Computed values

Calculations on Tl2PbCuF6 [P-1] with r2SCAN yield a magnetic moment per atom of 0.00 Bohr magnetons per atom.
Calculations on Ba2Ag4GeSb3 [P-4m2] with r2SCAN+rVV10 yield an unscreened plasma energy of the conduction electrons of 2.71 eV, an unscreened plasma energy (minimum over polarisation directions) of 2.13 eV, an energy of the lowest plasmon mode of 11.51 eV, a solar absorptance at zero transmittance of 51 %, a T_lum (film thickness 10 nm) of 39 % and a width of the hyperbolic frequency range of 0.00 eV.
With r2SCAN, we obtain for BaSrF2 [R-3m] a LSPR quality factor −ε′/ε″ (λ = 633 nm) of 0.14, a solar absorptance at zero transmittance of 60 %, a T_lum (film thickness 10 nm) of 72 %, a width of the hyperbolic frequency range of 0.00 eV and an absorptive part ε2 of the interband dielectric function averaged from 800 to 2500 nm of 11.
Calculations on θ-Al2O3 [C2/m] with LDA yield a calculated band gap of 4.70 eV. In the lab, it shows a band gap of 7.4 eV (θ).